Zr2PtRuSi2 (space group Pmn21) was studied in PBEsol, where its unit cell volume equals 190.9 Å³ and its number of atoms in the cell equals 12. ScIrCoGa (space group F-43m) was studied in r2SCAN, where its unit-cell volume equals 225.9 Å³ and its number of formula units Z equals 4. Within HSE06, β-Ti is found to have a unit cell volume (2 atoms) of 34.43 Å³. Within r2SCAN+rVV10, KScGe2Cl8 (space group P-1) is found to have a volume of the unit cell (12 atoms) of 319.7 Å³. NbPt2Zn3 (space group P4/mmm) was studied in PET-OMat-S (machine-learned potential), where its unit cell volume equals 91.51 Å³ and its number of formula units Z equals 1. Within r2SCAN, LiCu3Ge2O6 (space group C2/m) is found to have a unit-cell volume of 248.9 Å³, a number of formula units Z of 2 and a volume per atom of 10.37 Å³. Within r2SCAN, V2Ru (space group P-3m1) is found to have a unit-cell volume (Z = 1) of 39.71 Å³. Ag2GaBiGeO6 (space group C2) was studied in MACE-MPA-0 (machine-learned potential), where its cell volume V (Z = 2) equals 333.9 Å³ and its volume per atom equals 15.18 Å³. manganotapiolite (MnTa2O6) was studied in PBE+U, where its unit cell volume equals 219.4 Å³ and its number of formula units Z equals 2. AlB5Sb5As (space group Pm) was studied in PET-OMat-S (machine-learned potential), where its cell volume V equals 232.0 Å³, its number of atoms in the cell equals 12 and its volume per atom equals 19.33 Å³. Within r2SCAN, Li4Sr3Ge2N6 (space group C2/m) is found to have a cell volume V of 393.6 Å³ and a number of formula units Z of 2. Within PBEsol, VIr (space group Pm-3m) is found to have a unit cell volume of 27.53 Å³ and a number of formula units Z of 1. antifluorite Na2Se was studied in r2SCAN, where its unit-cell volume (12 atoms) equals 311.8 Å³. Within r2SCAN+rVV10, RbCu2As4 (space group I4/mmm) is found to have a volume of the conventional unit cell (14 atoms) of 312.8 Å³ and a volume per atom of 22.34 Å³. Within PBEsol, Zr2Zn (space group I4/mmm) is found to have a unit cell volume (6 atoms) of 118.1 Å³. YCuAlGa (space group Cmc21) was studied in MS-B86bl, where its cell volume equals 286.6 Å³, its number of formula units Z equals 4 and its volume per atom equals 17.92 Å³.